Calculated properties

formula; symmetry; theory; largest local d moment surviving at long times in the paramagnet [μB]; largest instantaneous d-shell magnetic moment [μB]; quasiparticle mass enhancement 1/Z
hexagonal ordered TiSe1.5Te0.5; P-6m2; PBEsol+DMFT; 0.116; 1.569; 1.118